## tetragonal ZnP<sub>2</sub> (001) grown on zinc-blende ZnTe (110)
r2SCAN+rVV10 results
work of separation: 0.28 J/m²
shortest distance across: 2.43 Å
interface dipole: -0.12 eV

## Er1 Li1 Sn1 (P6<sub>3</sub>mc)
r²SCAN results
bulk modulus: 59 GPa

## B1 TiC, ε_[001] = -1.5%, uniaxial
GFN1-xTB (tight binding) results
energy relative to the unstrained cell: 2.605 meV/atom
uniaxial stress, positive in tension: -5.830 GPa

## ordered Ba<sub>1.5</sub>Sr<sub>1.5</sub>GeO (R-3m)
r²SCAN results
elastic constant C44: 34.77 GPa
Poisson's ratio (Hill average): 0.206
longitudinal speed of sound in a polycrystal: 4.275 km/s
transverse speed of sound in a polycrystal: 2.602 km/s
elastic Debye temperature: 280.6 K